Simulation summary

Calculations on Ba1 Mg2 P2 (space group P-3m1) with DFT-r2SCAN yield a cell volume (Z = 1) of 125.7 Å³ and a volume per atom of 25.14 Å³. Calculations on SrLaIr (space group P3m1) with vdW-DF-C09 yield a cell volume of 98.06 Å³, a number of formula units Z of 1 and a volume per atom of 32.69 Å³. Calculations on Al1 Si2 Y2 (space group Immm) with DFT-PBEsol yield a cell volume of 198.4 Å³, a number of formula units Z of 2 and a volume per atom of 19.84 Å³. Calculations on Cd1 Pb3 Sn2 Te6 (space group C2/m) with DFT-HSE06 yield a cell volume of 781.9 Å³ and a number of formula units Z of 2.